Q: What does DFT-r2SCAN give for HgO₄W [C2/c, monoclinic]?
A: The cell volume is 328.3 Å³, the number of atoms in the cell is 24 and the volume per atom is 13.68 Å³.

Q: What does DFT-PBEsol give for AgSn₂Y [P4/mmm, tetragonal]?
A: The unit cell volume is 90.41 Å³ and the number of formula units Z is 1.